DFT results

Al5Te4Se4 in F-43m was studied in r2SCAN, where its unit cell volume equals 1377 Å³ and its number of formula units Z equals 4. Within PBEsol, Rb2I3Br in C2/m is found to have a unit cell volume of 656.6 Å³ and a number of formula units Z of 2. Within PBEsol, RuCo2NiSi8 in Pmmm is found to have a unit cell volume (12 atoms) of 157.9 Å³ and a volume per atom of 13.16 Å³. Within r2SCAN+D3(BJ), SbS in P-3m1 is found to have a unit cell volume of 306.1 Å³ and a number of atoms in the cell of 12. Within r2SCAN, Ca2Rh3As2 in C2/m is found to have a unit cell volume (14 atoms) of 260.1 Å³ and a volume per atom of 18.58 Å³. Within LDA, Sc2MgS4 in Fd-3m is found to have a unit cell volume of 1155 Å³, a number of formula units Z of 8 and a volume per atom of 20.62 Å³. Within LDA, VW in Cmmm is found to have a unit cell volume of 56.16 Å³ and a number of atoms in the cell of 4. TbAl in Pbcm was studied in r2SCAN, where its unit cell volume equals 374.9 Å³, its number of formula units Z equals 8 and its volume per atom equals 23.43 Å³. Within PBEsol, PtCo5 in P-62m is found to have a unit cell volume of 67.37 Å³ and a number of atoms in the cell of 6. Within r2SCAN, CaMg2Ga2N4 in Cm is found to have a unit cell volume (Z = 2) of 224.6 Å³ and a volume per atom of 12.48 Å³. Ti3Mn2Fe in P4/mmm was studied in GAM (remark: doubtful), where its unit cell volume (Z = 1) equals 86.20 Å³. La3AlO6 in Cmc2_1 was studied in r2SCANh, where its unit cell volume equals 619.2 Å³ and its number of atoms in the cell equals 40. Within r2SCAN+rVV10, pyrite-type ZnSe2 is found to have a unit cell volume of 246.8 Å³, a number of formula units Z of 4 and a volume per atom of 20.57 Å³. BaCaSr4In2O2 in I4/mmm was studied in PBEsol, where its unit cell volume equals 540.2 Å³, its number of formula units Z equals 2 and its volume per atom equals 27.01 Å³. Within HSE06, Na2Li4Lu4O9 in C2/m is found to have a unit cell volume (Z = 2) of 472.7 Å³. Within PET-OMAD-S (machine-learned potential), BiIn3Se2Te4 in Imm2 is found to have a unit cell volume (Z = 2) of 567.4 Å³.